DFT results

MnCrTa₂ (Fm3̄m, no. 225) / r2SCAN / average atomic basin volume of tantalum from Bader analysis: 15.3 Å3 / average atomic basin volume of chromium from Bader analysis: 13.0 Å3 / average atomic basin volume of manganese from Bader analysis: 14.1 Å3
RhTb₇Br₁₂ (R3̄, no. 148) / r²SCAN+rVV10 / average atomic basin volume of terbium from Bader analysis: 18.0 Å3 / average atomic basin volume of rhodium from Bader analysis: 34.5 Å3 / average atomic basin volume of bromine from Bader analysis: 37.7 Å3
Pd₄La₂CaGe₃ (P4̄m2, no. 115) / r2SCAN / average atomic basin volume of calcium from Bader analysis: 12.9 Å3 / average atomic basin volume of lanthanum from Bader analysis: 22.8 Å3 / average atomic basin volume of palladium from Bader analysis: 22.1 Å3 / average atomic basin volume of germanium from Bader analysis: 20.3 Å3
C₁₀H₁₈CaCl₂N₂O₄ (P2₁/c, no. 14) / r²SCAN+rVV10 / average atomic basin volume of calcium from Bader analysis: 12.2 Å3 / average atomic basin volume of carbon from Bader analysis: 7.4 Å3 / average atomic basin volume of oxygen from Bader analysis: 17.1 Å3 / average atomic basin volume of nitrogen from Bader analysis: 10.3 Å3 / average atomic basin volume of hydrogen from Bader analysis: 5.5 Å3 / average atomic basin volume of chlorine from Bader analysis: 34.9 Å3
MnCu₂GeTe₄ (I4̄2m, no. 121) / r²SCAN+rVV10 / average atomic basin volume of copper from Bader analysis: 16.8 Å3 / average atomic basin volume of manganese from Bader analysis: 17.3 Å3 / average atomic basin volume of germanium from Bader analysis: 21.0 Å3 / average atomic basin volume of tellurium from Bader analysis: 36.9 Å3
Au₅Ca₂Ge₂ (P4/mmm, no. 123) / r2SCAN / average atomic basin volume of calcium from Bader analysis: 13.4 Å3 / average atomic basin volume of gold from Bader analysis: 23.7 Å3 / average atomic basin volume of germanium from Bader analysis: 18.7 Å3
CuPd₆Hf (P4/mmm, no. 123) / r2SCAN / average atomic basin volume of hafnium from Bader analysis: 12.1 Å3 / average atomic basin volume of palladium from Bader analysis: 16.1 Å3 / average atomic basin volume of copper from Bader analysis: 11.8 Å3
MoSn₂O₆ (P4₂/mnm, no. 136) / r²SCAN+U / average atomic basin volume of tin from Bader analysis: 9.9 Å3 / average atomic basin volume of molybdenum from Bader analysis: 10.6 Å3 / average atomic basin volume of oxygen from Bader analysis: 12.8 Å3
andrémeyerite (Fe₂BaSi₂O₇) / r²SCAN+U / average atomic basin volume of barium from Bader analysis: 24.9 Å3 / average atomic basin volume of iron from Bader analysis: 11.5 Å3 / average atomic basin volume of silicon from Bader analysis: 2.8 Å3 / average atomic basin volume of oxygen from Bader analysis: 15.5 Å3
Sn₄Ga₂Ca₃ (C2/m, no. 12) / r2SCAN / average atomic basin volume of calcium from Bader analysis: 15.3 Å3 / average atomic basin volume of gallium from Bader analysis: 23.6 Å3 / average atomic basin volume of tin from Bader analysis: 38.5 Å3
potassium hexafluoroplumbate(IV) (K₂PbF₆) (P3̄m1, no. 164) / r2SCAN / average atomic basin volume of potassium from Bader analysis: 19.1 Å3 / average atomic basin volume of lead from Bader analysis: 12.9 Å3 / average atomic basin volume of fluorine from Bader analysis: 15.4 Å3
K₃EuSi₃O₁₀H₂ (Pnma, no. 62) / r2SCAN / average atomic basin volume of potassium from Bader analysis: 20.3 Å3 / average atomic basin volume of europium from Bader analysis: 15.4 Å3 / average atomic basin volume of hydrogen from Bader analysis: 1.5 Å3 / average atomic basin volume of silicon from Bader analysis: 2.8 Å3 / average atomic basin volume of oxygen from Bader analysis: 17.8 Å3
RhMgLa₂Sr (P4/mmm, no. 123) / r2SCAN / average atomic basin volume of strontium from Bader analysis: 29.5 Å3 / average atomic basin volume of lanthanum from Bader analysis: 35.8 Å3 / average atomic basin volume of magnesium from Bader analysis: 19.5 Å3 / average atomic basin volume of rhodium from Bader analysis: 48.6 Å3
GaIn₂Au₈ (Immm, no. 71) / r2SCAN / average atomic basin volume of gold from Bader analysis: 20.3 Å3 / average atomic basin volume of indium from Bader analysis: 15.6 Å3 / average atomic basin volume of gallium from Bader analysis: 11.4 Å3
LaYNi2Al4 (Amm2) / r2SCAN / average atomic basin volume of lanthanum from Bader analysis: 22.8 Å3 / average atomic basin volume of yttrium from Bader analysis: 17.1 Å3 / average atomic basin volume of nickel from Bader analysis: 26.8 Å3 / average atomic basin volume of aluminum from Bader analysis: 14.3 Å3
Cu₄Ni₁₅Ge (P4/mmm, no. 123) / r2SCAN / average atomic basin volume of nickel from Bader analysis: 10.8 Å3 / average atomic basin volume of copper from Bader analysis: 10.5 Å3 / average atomic basin volume of germanium from Bader analysis: 12.2 Å3